{"formula": "raspite (PbWO4)", "sg": "P21/c", "xc": "r²SCAN", "vibrational free energy at 50 K [meV per atom]": 62, "vibrational free energy at 100 K [meV per atom]": 58, "vibrational free energy at 200 K [meV per atom]": 44, "vibrational free energy at 298 K [meV per atom]": 21, "vibrational free energy at 600 K [meV per atom]": -84, "vibrational free energy at 1000 K [meV per atom]": -279}